- B8Hf3SnTi2 (P-6m2): phonons alone in PBEsol, at 300 K, with spin-orbit coupling phonon-limited resistivity at 300 K, with spin-orbit coupling 10.60 μΩ cm, mean free path of electrons at 300 K, with spin-orbit coupling 25.4 nm